DFT results

* GaPu3 (space group P4mm): HSE12s net moment 0.00 μB/atom
* BiIn (space group P4/nmm): HSE06+D3(BJ) lowest optical phonon at the zone centre (negative if imaginary) 47.72 cm⁻¹
* TiZr3Ba4O12 (space group I4mm): r2SCAN meta-GGA powder d 1.89 pm/V, largest d with pump and harmonic polarised alike 2.39 pm/V, Miller ratio 0.035 pm/V
* InZnAg2Mg (space group P3m1): r2SCAN meta-GGA permittivity at 633 nm (ε1) 5.3, permittivity at 633 nm (ε2) 31
* FeLa2SbO7 (space group Imma): HSE06 hybrid DFT computed band gap 3.42 eV
* Al2Ba2O5 (space group C2/m): r²SCAN+D3(BJ) energy of formation -3.16 eV/atom
* chloraluminite (AlCl3·6H2O): r²SCAN+rVV10 energy of formation -1.32 eV/atom; vs lab value: formation enthalpy = -2683 kJ/mol for AlCl3(H2O)6 (chloraluminite, 298 K)
* Mg(NO3)2·2H2O (space group P21/c): r²SCAN+rVV10 and r²SCAN electron Frohlich coupling 7.15, hole Frohlich coupling 9.87, mean longitudinal polar phonon 66 meV
* Mg2PbS2Se (space group Cmc21): HSE06 hybrid DFT density 4.083 g/cm³, mean distance to the nearest neighbour 2.539 Å, lattice constant a 13.34 Å, lattice constant b 7.569 Å, lattice constant c 6.429 Å, mean distance from the Mg site to its 6 nearest neighbours 2.978 Å
* Mg3Nb6O11 (space group P-3m1): r2SCAN meta-GGA (remark: By 300 K the gap moves by over half of itself, which is too much for a theory of second order) band gap's slope at 300 K (by vibrations at a fixed lattice) -0.24 meV/K, band gap's zero point shift (by vibrations at a fixed lattice) -220 meV, band gap's shift at 300 K (by vibrations at a fixed lattice) -252 meV
* P2Te3O11 (space group P21/c): HSE06 hybrid DFT computed least direct gap 4.87 eV, computed band gap with spin-orbit coupling 4.78 eV, computed least direct gap with spin-orbit coupling 4.78 eV
* GaPd2Y (space group P63/mmc): r2SCAN meta-GGA interband ε2 (0.5 eV) 95, interband ε2 (0.75 eV) 33, interband ε2 (1 eV) 19, interband ε2 (1.25 eV) 13, interband ε2 (1.5 eV) 12, interband ε2 (2 eV) 8.1
* Zr10Bi3Sb3 (space group P-62m): r2SCAN meta-GGA permittivity at 633 nm (ε1) -1.3, permittivity at 633 nm (ε2) 18
* BaCO3 (space group Imm2), nitrogen at the oxygen position (4-fold site), 1 in 18: r2SCAN meta-GGA lattice constant a 4.153 Å, lattice constant b 7.113 Å, lattice constant c 5.389 Å, mean distance from the doped site to its nearest neighbour 1.312 Å, change in volume per atom -1.371 %
* V3P2O8 (space group P21/c): HSE06 hybrid DFT sizes of the largest moments within atomic spheres (V) 2.31 μB
* SnTlCsSe2 (space group C2/m): r²SCAN+rVV10 energy above hull 51 meV/atom, cohesive energy 3.16 eV/atom, density 5.66 g/cm³, formation energy with spin-orbit coupling -0.733 eV/atom
* Mo2CrLiO8 (space group P-1): r²SCAN+U shifted to the HSE06 gap onset of direct absorption at 1 per μm 3.97 eV, computed onset above band gap 0.01 eV, onset of direct absorption at 10 per μm 4.62 eV, direct absorption at 589 nm 0.00 per μm, efficiency of an ideal solar cell 0.5 μm thick by direct absorption 0.0 %
* VK3O3S (space group P21/m), native sulfur interstitial: HSE06 hybrid DFT transition level above valence band (+2/0) 0.71 eV, transition level below conduction band (+2/0) 3.63 eV, transition level above valence band (0/-2) 3.74 eV, transition level below conduction band (0/-2) 0.59 eV
* IrPd2Te6 (space group C2/m): r²SCAN+rVV10 permittivity at 633 nm (ε1) -2.1, permittivity at 633 nm (ε2) 17
* CrC (space group Fm-3m): HSE06 hybrid DFT net moment 1.00 μB/atom
* VIrAgO6 (space group P-31c): r2SCAN meta-GGA states at Fermi level with spin-orbit coupling 0.25 per eV per atom
* MnNa2Se2S (space group C2/m): HSE06 hybrid DFT computed least direct gap 1.02 eV
* In4PAsSb2 (space group R3m), at 0.5 GPa: DFT (PBEsol) lowest optical phonon at the zone centre (negative if imaginary) 27.20 cm⁻¹
* Sr2Zn2As3 (space group C2/m), (001) surface, ending in Sr over As: r2SCAN meta-GGA work function 3.32 eV
* Mg3Na2F8 (space group C2/m), (100)-oriented surface: r2SCAN meta-GGA surface ionization energy 7.20 eV
* MoTi3Si4C8 (space group R3m): PET-OMat-S (machine-learned potential) energy of formation -0.02 eV/atom
* YbAsS (space group Pnma): HSE06 hybrid DFT computed band gap 0.00 eV
* cation-ordered wurtzite WZn3N4, native tungsten interstitial: r²SCAN with HSE06 band edges unpaired electrons (charge -1) 1, unpaired electrons (charge -2) 0.00
* PuCuAg2Cl8 (space group P-1): r²SCAN+rVV10 electron density of states mass 19 m_e, effective density of conduction states at 300 K 2.1e+21 per cm³, distance to the next conduction band of its spin 0.13 eV, hole mass 2.0 m_e, hole density of states mass 2.4 m_e, effective density of valence states at 300 K 9.4e+19 per cm³
* TlAgSe2 (space group P-31m): DFT (PBE) net moment 0.00 μB/atom
* CuAgOS (space group P21/m): r2SCAN meta-GGA elastic constant (C46) -0.5 GPa
* Hf2N2Se (space group P63/mmc), germanium at the nitrogen position, 1 in 16: HSE06 hybrid DFT computed widest gap near the Fermi level 0.496 eV, computed gap between filled and empty levels 0.496 eV, net spin moment of the cell 1 μB, largest spin moment on one atom 0.211 μB